crystal; space group; case; functional; remark; result
La3Fe2C6; P21/m; -; r²SCAN; -; "Bader partial charge averaged over La sites 1.68 e; Bader partial charge averaged over Fe sites 0.50 e; Bader partial charge averaged over C sites -1.01 e"
Pd3Fe7; C2/m; -; r²SCAN; -; atomic volume 13.2 Å3/atom
Ba3Nb2S7; I4/mmm; -; r²SCAN; -; "plasma frequency for light polarized along a 3.60 eV; b-axis plasma frequency 3.60 eV; plasma frequency ω_p along c 0.38 eV"
amorphous Nb57Ti43 oxide; -; -; r2SCAN+rVV10; a learned potential made the glass; "isochoric specific heat capacity from harmonic phonons at 100 K 0.213 J/g·K; isochoric specific heat capacity from harmonic phonons at 150 K 0.331 J/g·K; isochoric specific heat capacity from harmonic phonons at 200 K 0.424 J/g·K; isochoric specific heat capacity from harmonic phonons at 250 K 0.493 J/g·K; isochoric specific heat capacity from harmonic phonons at 300 K 0.545 J/g·K; isochoric specific heat capacity from harmonic phonons at 400 K 0.613 J/g·K"
RaGeN2; Cmce; -; r²SCAN; -; "Ge 4s PDOS per atom integrated over occupied states 1.0; DOS-weighted average of E − E_VBM over occupied Ge 4s states -10.35 eV; Ge 4p PDOS per atom integrated over occupied states 1.3; DOS-weighted average of E − E_VBM over occupied Ge 4p states -3.66 eV; N 2p PDOS per atom integrated over occupied states 4.5; DOS-weighted average of E − E_VBM over occupied N 2p states -1.98 eV"
BaGa2Te4; Cccm; n-type conduction; r2SCAN + SOC; The undoped crystal's own electrons and holes change the coefficient by 10 μV/K or more up to 10¹⁸ per cm³ at 900 K, and the second set's often at heavier doping and lower temperature too. Those values hang on the gap, and on giving electrons and holes the same relaxation time. r2SCAN usually makes a gap too narrow. HSE06 gives these bands a gap of 0.95 eV; "S (300 K, doping 1e+18 cm⁻³) -320 μV K⁻¹; S (300 K, doping 1e+19 cm⁻³) -141 μV K⁻¹; S (300 K, doping 1e+20 cm⁻³) -39 μV K⁻¹"
Sr2Ni2Cu; Immm; -; r²SCAN; -; DOS at the Fermi level 0.40 per eV per atom
CsI4; P21/c; -; r2SCAN+rVV10; -; "effective hole mass parallel to b 2.2 m0; effective mass of holes at 19° to the c-axis 2.3 m0; hole effective mass at 19° from the normal to the bc plane 6.6 m0"
PtPd2In; P4/mmm; -; PET-MAD-S 1.6 (machine-learned potential); -; wavenumber of the lowest-lying optical phonon at the Brillouin zone centre (negative if imaginary) 98.43 1/cm
CaLaFeSnO6; Pc; -; r2SCAN+rVV10; -; "rigidity modulus 81 GPa; E 211 GPa"
YCuIn2; I4/mmm; -; r²SCAN; -; "imaginary part of the interband dielectric function at 0.5 eV 47; imaginary part of the interband dielectric function at 0.75 eV 43; imaginary part of the interband dielectric function at 1 eV 46; imaginary part of the interband dielectric function at 1.25 eV 47; imaginary part of the interband dielectric function at 1.5 eV 33; imaginary part of the interband dielectric function at 2 eV 25"
P-62m Yb3Si5(10-10) on R-3m Ge4As2Te7(0001); -; -; r2SCAN+rVV10; -; "shortest interatomic distance across the interface 2.64 Å; interface dipole (ID) -0.779 eV"
magnesium diselenite (MgSe2O5); Pbcn; -; r²SCAN; -; "stiffness matrix element C11 115 GPa; stiffness matrix element C12 37.6 GPa; stiffness matrix element C13 49.4 GPa; stiffness matrix element C22 135 GPa; stiffness matrix element C23 38.8 GPa; stiffness matrix element C33 82.3 GPa"
(102)-oriented B2CS surface; I-42d; B-terminated, with B2C2S2 beneath; r²SCAN; -; "energy of occupied surface states above the valence band maximum 0.76 eV; depth of empty surface states below the conduction band minimum 0.62 eV; scalar surface stress ½ Tr f (positive if tensile) 0.3 N/m"
M-europium orthotantalate; -; T = 600 K; r²SCAN; -; "lattice thermal conductivity κ_L of an individual 100 nm crystallite along the a axis 2.9 W m⁻¹ K⁻¹; phonon thermal conductivity in the b direction inside one 100 nm grain 2.1 W m⁻¹ K⁻¹; intragranular κ_lat along the c axis (grain size 100 nm) 2.9 W m⁻¹ K⁻¹"
RbTl2Ni2F7; I4/mmm; -; HSE; -; calculated energy gap 4.95 eV
amorphous InGaZnO4; -; Ga vacancy, mean over sites; r²SCAN; "the same calculation in HSE06 failed its lab check; a learned potential made the glass"; "(−1/−2) defect level above the top of the valence band 0.87 eV; (−2/−3) defect level above the top of the valence band 0.78 eV; (−1/−3) defect level above the top of the valence band 0.82 eV"
Sc4NiPt3; Pmmm; -; r²SCAN; -; "minimum Sc–Ni interatomic distance 2.76 Å; minimum Sc–Pt interatomic distance 2.80 Å"
Fe2CoZn; P4/mmm; -; r²SCAN; -; "imaginary part of the interband dielectric function at 0.5 eV 43; imaginary part of the interband dielectric function at 0.75 eV 56; imaginary part of the interband dielectric function at 1 eV 56; imaginary part of the interband dielectric function at 1.25 eV 45; imaginary part of the interband dielectric function at 1.5 eV 33; imaginary part of the interband dielectric function at 2 eV 21"
CdInAsS; R3m; V_In defect; r2SCAN+rVV10 with HSE06 band edges; further charges may be stable; "unpaired electron number in the q = +1 state 0.00; unpaired electron number in the q = -2 state 1"
HgThMoSe6; P1; -; r2SCAN+rVV10; -; "crystal density 6.75 g/cm3; energy above the convex hull of competing phases 42 meV/atom; cohesive energy of the solid 4.22 eV per atom"
bismuth niobate (BiNbO4); P-1; V_O^0 defect, Wyckoff position 2i (0.49, 0.1, 0.32), O-rich limit; r²SCAN; -; "E_f (unrelaxed) 4.53 eV; total moment difference (final − initial) 0.0 μB"
Sc11Ir4; Fm-3m; -; r²SCAN; -; "density of states at the Fermi level with spin-orbit coupling 0.80 per eV per atom; E_coh (SOC) 5.39 eV per atom"
InSe3; P1; -; r2SCAN+rVV10; -; "nearest-neighbour spacing d(Se–Se) 2.39 Å; minimum In–Se interatomic distance 2.57 Å"